DFT results

Tl$_3$Fe$_2$Cl$_9$ [P$\bar{3}$m1, trigonal]
functional: r²SCAN+U+rVV10
total magnetic moment per formula unit: 0.00 μB

Sc$_4$C$_3$ [I$\bar{4}$3d, cubic]
functional: GGA-PBEsol
total magnetic moment per formula unit: 0.00 μB

SmRh3B [Pm-3m]
functional: HISS
total magnetic moment per formula unit: 4.25 μB

Sc$_5$ZrIn$_3$ [P6$_3$/mcm, hexagonal]
functional: r²SCAN
total magnetic moment per formula unit: 1.57 μB

Tl$_2$Te$_3$ [C2/c, monoclinic]
functional: HSEsol
total magnetic moment per formula unit: 0.00 μB

NiPt$_2$InSb$_2$ [P6$_3$/mmc, hexagonal]
functional: r²SCAN
total magnetic moment per formula unit: 0.00 μB

ScAuCo$_4$ [F$\bar{4}$3m, cubic]
functional: r²SCAN
total magnetic moment per formula unit: 6.36 μB

Zn$_2$GeSiN$_4$ [P2$_1$, monoclinic]
functional: r²SCAN
total magnetic moment per formula unit: 0.00 μB

Fe$_2$O$_3$ [P3$_1$21, trigonal]
functional: r²SCAN+U
total magnetic moment per formula unit: 0.00 μB

ZnSi$_2$P$_2$ [I4$_1$/amd, tetragonal]
functional: r²SCAN
total magnetic moment per formula unit: 0.00 μB

Nd$_3$Mg$_4$Ga$_4$ [Immm, orthorhombic]
functional: r²SCAN
remark: 4f moments left out
total magnetic moment per formula unit: 0.00 μB

Cu$_2$Co$_3$Ni$_3$ [P4mm, tetragonal]
functional: GGA-PBEsol
remark: another spin order may be lower
total magnetic moment per formula unit: 6.95 μB

Cu$_2$ZnGeSeS$_3$ [Cm, monoclinic]
functional: HSE
total magnetic moment per formula unit: 0.00 μB

Co$_3$Ni$_4$Ir$_2$ [C2/m, monoclinic]
functional: r²SCAN
total magnetic moment per formula unit: 10.79 μB

Mn$_4$Ru$_4$Rh$_4$SiGe$_3$ [P$\bar{4}$3m, cubic]
functional: GGA-PBEsol
remark: another spin order may be lower
total magnetic moment per formula unit: 16.08 μB

MgNiCr$_4$O$_8$ [F$\bar{4}$3m, cubic]
functional: BLYP
remark: another spin order may be lower
total magnetic moment per formula unit: 13.11 μB

MnPd$_5$ [P$\bar{6}$2m, hexagonal]
functional: HSEsol
remark: not the ground state
total magnetic moment per formula unit: 5.96 μB

TiSi$_5$O$_{12}$ [P2, monoclinic]
functional: r²SCAN+U
total magnetic moment per formula unit: 0.00 μB

KHf2N3 [P63/mmc]
functional: r²SCAN
total magnetic moment per formula unit: 0.00 μB

Ti$_2$CuGa$_5$ [P4/mmm, tetragonal]
functional: r²SCAN
total magnetic moment per formula unit: 0.00 μB

Ag2InSbO6 [Ibca]
functional: r²SCAN+rVV10
total magnetic moment per formula unit: 0.00 μB

RbAu$_2$ [Fd$\bar{3}$m, cubic]
functional: r²SCAN
total magnetic moment per formula unit: 0.00 μB

Sr$_4$Ni$_2$V$_2$O$_{11}$ [R$\bar{3}$m, rhombohedral]
functional: r²SCAN
total magnetic moment per formula unit: 0.00 μB

La$_3$Ru [Pnma, orthorhombic]
functional: r²SCAN
total magnetic moment per formula unit: 0.00 μB

Cs$_2$MnV$_2$O$_6$Br$_2$ [Cmm2, orthorhombic]
functional: r²SCAN
total magnetic moment per formula unit: 0.00 μB

Ba$_2$Ti$_2$O$_5$ [Pmmm, orthorhombic]
functional: vdW-DF-C09
total magnetic moment per formula unit: 0.45 μB

MgSi(BO$_3$)$_2$ [R$\bar{3}$, rhombohedral]
functional: r²SCAN+U
total magnetic moment per formula unit: 0.00 μB

CoMnNiS$_4$ [Imma, orthorhombic]
functional: GGA-PBE
remark: another spin order may be lower
total magnetic moment per formula unit: 2.29 μB

CuGa2RhS5 [P21/m]
functional: r²SCAN
total magnetic moment per formula unit: 0.00 μB

Sr$_2$In$_3$N$_2$ [P2/m, monoclinic]
functional: r²SCAN
total magnetic moment per formula unit: 0.00 μB

triclinic Zn7Be8ReS16 [P1, #1]
functional: r²SCAN
remark: the magnetic order is undecided
total magnetic moment per formula unit: 1.00 μB

AuInSiSe4 [C2/c]
functional: r²SCAN+rVV10
total magnetic moment per formula unit: 0.00 μB